DFT results

monoclinic Sb3Te2S2 (space group #12) | r²SCAN+rVV10 | 5s-projected local density of states at the Fermi level per eV per antimony atom: 0.013 | 5p-projected local density of states at the Fermi level per eV per antimony atom: 0.37 | 5s-projected local density of states at the Fermi level per eV per tellurium atom: 0.026 | 5p-projected local density of states at the Fermi level per eV per tellurium atom: 0.094 | 3p-projected local density of states at the Fermi level per eV per sulfur atom: 0.092
cubic Ti6NbIn (space group #200) | DFT-r2SCAN | 3d-projected local density of states at the Fermi level per eV per titanium atom: 1.12 | 4d-projected local density of states at the Fermi level per eV per niobium atom: 0.74 | 5s-projected local density of states at the Fermi level per eV per indium atom: 0.031 | 5p-projected local density of states at the Fermi level per eV per indium atom: 0.22
tetragonal La4Bi2N (space group #139) | r²SCAN+rVV10 | 5d-projected local density of states at the Fermi level per eV per lanthanum atom: 0.79 | 4f-projected local density of states at the Fermi level per eV per lanthanum atom: 0.098 | 6s-projected local density of states at the Fermi level per eV per bismuth atom: 0.006 | 6p-projected local density of states at the Fermi level per eV per bismuth atom: 0.092 | 2p-projected local density of states at the Fermi level per eV per nitrogen atom: 0.064
orthorhombic Ba2CaIr4Ge4 (space group #63) | DFT-r2SCAN | 5d-projected local density of states at the Fermi level per eV per barium atom: 0.48 | 3d-projected local density of states at the Fermi level per eV per calcium atom: 0.23 | 5d-projected local density of states at the Fermi level per eV per iridium atom: 0.46 | 4s-projected local density of states at the Fermi level per eV per germanium atom: 0.053 | 4p-projected local density of states at the Fermi level per eV per germanium atom: 0.30
orthorhombic Sr2RhPdAl4 (space group #38) | DFT-r2SCAN | 4d-projected local density of states at the Fermi level per eV per strontium atom: 0.43 | 4d-projected local density of states at the Fermi level per eV per rhodium atom: 0.42 | 4d-projected local density of states at the Fermi level per eV per palladium atom: 0.14 | 3p-projected local density of states at the Fermi level per eV per aluminum atom: 0.42
CaAg8Te6 (space group R-3) | r²SCAN+rVV10 | 4d-projected local density of states at the Fermi level per eV per silver atom: 0.15 | 3d-projected local density of states at the Fermi level per eV per calcium atom: 0.15 | 5s-projected local density of states at the Fermi level per eV per tellurium atom: 0.008 | 5p-projected local density of states at the Fermi level per eV per tellurium atom: 0.95
monoclinic Y4PdPt5 (space group #12) | DFT-r2SCAN | 4d-projected local density of states at the Fermi level per eV per yttrium atom: 0.58 | 4d-projected local density of states at the Fermi level per eV per palladium atom: 0.28 | 5d-projected local density of states at the Fermi level per eV per platinum atom: 0.17
tetragonal Ca2Cu3GaAl4 (space group #115) | DFT-r2SCAN | 3d-projected local density of states at the Fermi level per eV per calcium atom: 0.42 | 3d-projected local density of states at the Fermi level per eV per copper atom: 0.098 | 4s-projected local density of states at the Fermi level per eV per gallium atom: 0.037 | 4p-projected local density of states at the Fermi level per eV per gallium atom: 0.27 | 3p-projected local density of states at the Fermi level per eV per aluminum atom: 0.46
MgTaMn4 (space group F-43m) | DFT-r2SCAN | 5d-projected local density of states at the Fermi level per eV per tantalum atom: 0.50 | 3d-projected local density of states at the Fermi level per eV per manganese atom: 0.48
orthorhombic HfRu4Al3 (space group #47) | DFT-r2SCAN | 5d-projected local density of states at the Fermi level per eV per hafnium atom: 0.19 | 4d-projected local density of states at the Fermi level per eV per ruthenium atom: 1.18 | 3p-projected local density of states at the Fermi level per eV per aluminum atom: 0.18
cubic PrOs4Sb12 (space group #204) | DFT-r2SCAN | 5d-projected local density of states at the Fermi level per eV per praseodymium atom: 0.16 | 5d-projected local density of states at the Fermi level per eV per osmium atom: 0.88 | 5s-projected local density of states at the Fermi level per eV per antimony atom: 0.012 | 5p-projected local density of states at the Fermi level per eV per antimony atom: 0.46
orthorhombic Sc6Ir5Al (space group #71) | DFT-r2SCAN | 3d-projected local density of states at the Fermi level per eV per scandium atom: 0.043 | 5d-projected local density of states at the Fermi level per eV per iridium atom: 0.17 | 3p-projected local density of states at the Fermi level per eV per aluminum atom: 0.12
La4YAs5 (space group I4/m) | r²SCAN+rVV10 | 5d-projected local density of states at the Fermi level per eV per lanthanum atom: 0.024 | 4f-projected local density of states at the Fermi level per eV per lanthanum atom: 0.009 | 4d-projected local density of states at the Fermi level per eV per yttrium atom: 0.018 | 4s-projected local density of states at the Fermi level per eV per arsenic atom: 0.00 | 4p-projected local density of states at the Fermi level per eV per arsenic atom: 0.035
trigonal Pt3GeBi5 (space group #157) | r²SCAN+rVV10 | 5d-projected local density of states at the Fermi level per eV per platinum atom: 0.21 | 4s-projected local density of states at the Fermi level per eV per germanium atom: 0.024 | 4p-projected local density of states at the Fermi level per eV per germanium atom: 0.45 | 6s-projected local density of states at the Fermi level per eV per bismuth atom: 0.036 | 6p-projected local density of states at the Fermi level per eV per bismuth atom: 0.42
tetragonal Pd12Cu3In (space group #123) | DFT-r2SCAN | 4d-projected local density of states at the Fermi level per eV per palladium atom: 1.11 | 3d-projected local density of states at the Fermi level per eV per copper atom: 0.19 | 5s-projected local density of states at the Fermi level per eV per indium atom: 0.15 | 5p-projected local density of states at the Fermi level per eV per indium atom: 0.23
tetragonal CaRhPdSn2 (space group #129) | DFT-r2SCAN | 3d-projected local density of states at the Fermi level per eV per calcium atom: 0.29 | 4d-projected local density of states at the Fermi level per eV per rhodium atom: 0.29 | 4d-projected local density of states at the Fermi level per eV per palladium atom: 0.21 | 5s-projected local density of states at the Fermi level per eV per tin atom: 0.052 | 5p-projected local density of states at the Fermi level per eV per tin atom: 0.39